{"formula": "rhombohedral Br2 H1 Pu1", "sg": "R3m", "xc": "r²SCAN+rVV10", "net magnetic moment [μB per formula unit]": 0.00}
{"formula": "orthorhombic Ac1 Cl1 S1", "sg": "Pnma", "xc": "DFT (r2SCAN)", "net magnetic moment [μB/formula unit]": 0.00}